crystal  space group  method  result
C$_3$H$_7$NO$_2$  P$\bar{1}$, no. 2  r²SCAN+D3(BJ)-ATM  volume of the unit cell 233.1 Å³; number of atoms in the cell 26
C15 TiCo$_2$  -  TM  volume of the unit cell 284.7 Å³; number of atoms in the cell 24
Li$_2$IrGa  F$\bar{4}$3m, no. 216  LAK  volume of the unit cell (Z = 4) 215.4 Å³
SnSi4C5  R3m  DFT (PBEsol)  volume of the unit cell (hexagonal axes) 342.9 Å³; number of atoms in the cell 30